Computed values

Compound & Space group & Theory & Remark & Result \\
\hline
3R-CaGe$_2$ & - & AM05 & - & unit cell volume (hexagonal axes, 9 atoms) 212.8 Å³ \\
RbCd17Zn17InSe36 & P1 & HSEsol & - & unit cell volume (Z = 1) 1828 Å³; volume per atom 25.39 Å³ \\
InAg & No. 221 & SCAN & - & cell volume (Z = 1) 40.92 Å³ \\
WFe6Ga2 & P-31m & DFT (r2SCAN) & - & unit cell volume 113.3 Å³; number of atoms in the cell 9; volume per atom 12.59 Å³ \\
InRh$_2$La$_2$ & No. 127 & DFT (r2SCAN) & - & unit-cell volume 233.9 Å³; number of formula units Z 2 \\
Zn$_2$BaP$_2$ & No. 69 & DFT (r2SCAN) & - & unit-cell volume (Z = 4) 410.6 Å³; volume per atom 20.53 Å³ \\
AgBa$_2$O$_2$F & No. 166 & DFT (PBEsol) & - & volume of the unit cell (hexagonal axes, Z = 3) 396.3 Å³ \\
Pd$_2$InAu & No. 25 & DFT (PBEsol) & - & volume of the conventional unit cell 65.81 Å³; number of formula units Z 1 \\
Si39C41 & P-4 & hybrid DFT (HSE06) & - & unit cell volume (Z = 1) 812.8 Å³ \\
orthorhombic CsRuO3 & Pbcm, No. 57 & DFT (r2SCAN) & - & unit-cell volume (20 atoms) 405.8 Å³ \\
Ga$_2$ZnIr & No. 136 & DFT (PBE) & - & unit-cell volume 289.3 Å³; number of formula units Z 4 \\
FeLaPbBaO$_6$ & No. 7 & r²SCAN+U & - & conventional cell volume 279.0 Å³; number of formula units Z 2 \\
CsCu2NbSe2S2 & Ama2 & r²SCAN+rVV10 & - & volume of the conventional unit cell (32 atoms) 822.4 Å³ \\
Li$_4$Cs$_4$SeS$_3$ & No. 8 & DFT (PBEsol) & doubtful: it relaxed to a cell whose proportions differ from the given one's by over 8% & cell volume 832.6 Å³; number of atoms in the cell 24 \\
CuAlO2 & P4/mmm & DFT-LDA & - & cell volume V (Z = 1) 39.97 Å³; volume per atom 9.993 Å³ \\
stannite HgCu$_2$GeS$_4$ & - & DFT (PBEsol) & - & unit cell volume (16 atoms) 311.4 Å³ \\
Cr3Si-type AlMo$_3$ & - & DFT-LDA & - & unit cell volume (8 atoms) 116.6 Å³; volume per atom 14.58 Å³ \\
Bi$_3$SbSeTe$_5$ & No. 8 & PET-OMAD-S (machine-learned potential) & - & volume of the unit cell 643.2 Å³; number of atoms in the cell 20; volume per atom 32.16 Å³ \\
ScBiO3 & R3c & MACE-MPA-0 (machine-learned potential) & - & volume of the unit cell (hexagonal axes, Z = 6) 427.4 Å³; volume per atom 14.25 Å³ \\
CuAuBa$_2$ & No. 123 & PET-MAD-S 1.6 (machine-learned potential) & - & cell volume (Z = 1) 123.1 Å³ \\
Ta$_2$Ti$_4$C$_5$ & No. 12 & DFT (r2SCAN) & - & volume of the conventional unit cell 251.9 Å³; number of atoms in the cell 22 \\
BAl$_3$P$_3$Sb & No. 38 & DFT (r2SCAN) & - & unit cell volume 321.2 Å³; number of formula units Z 2; volume per atom 20.07 Å³ \\
TlOBr & No. 59 & r²SCAN+rVV10 & - & conventional cell volume 137.3 Å³; number of formula units Z 2 \\
ZrScP$_2$ & No. 166 & DFT (r2SCAN) & - & cell volume V (hexagonal axes, 12 atoms) 223.0 Å³ \\
SrAlSbTe4 & P-1 & DFT (r2SCAN) & - & unit cell volume 532.6 Å³; number of atoms in the cell 14 \\
Ag$_8$Ge & No. 139 & SevenNet-0 (machine-learned potential) & - & conventional cell volume 325.1 Å³; number of atoms in the cell 18 \\
Pd$_3$Li$_2$O$_4$ & No. 71 & hybrid DFT (HSE06) & - & unit cell volume (Z = 2) 200.3 Å³ \\
CuSr$_2$O$_2$I & No. 166 & DFT-LDA & - & volume of the unit cell (hexagonal axes, 18 atoms) 405.1 Å³ \\
NiCuAg$_8$ & No. 65 & DFT (PBEsol) & - & cell volume (Z = 2) 309.4 Å³ \\
C1b SnPtMn & - & DFT (PBEsol) & - & cell volume (12 atoms) 229.1 Å³ \\
TiTa5Ge3 & R3 & PET-OMat-S (machine-learned potential) & - & volume of the unit cell (hexagonal axes, Z = 3) 490.7 Å³ \\
TmSI & No. 59 & r²SCAN+rVV10 & - & unit cell volume 195.8 Å³; number of atoms in the cell 6 \\